CuF3 (C2/m) by r2SCAN+rVV10 -> distance to the convex hull 59 meV/atom, E_coh per atom 3.34 eV/atom, crystal density 4.24 g/cm3